First-principles data

At the r2SCAN meta-GGA level, Ni14AlAs (space group P4/mmm, no. 123) shows a magnetic moment on the aluminum atom of -0.04 Bohr magnetons.

According to r2SCAN meta-GGA, Hf2FeIn (space group P4/mmm) has a magnetic moment on the hafnium atom of -0.26 Bohr magnetons, a magnetic moment on the iron atom of 1.88 Bohr magnetons and a magnetic moment on the indium atom of 0.03 Bohr magnetons.

At the r2SCAN meta-GGA level, ZrMnRh2 (space group P4/mmm) shows a magnetic moment on the zirconium atom of -0.08 Bohr magnetons, a magnetic moment on the manganese atom of 4.08 Bohr magnetons and a magnetic moment on the rhodium atom of 0.37 Bohr magnetons.

At the r2SCAN+rVV10 level, PbIn2PaBr8 (space group P2/m, no. 10) shows a magnetic moment on the protactinium atom of 0.96 Bohr magnetons.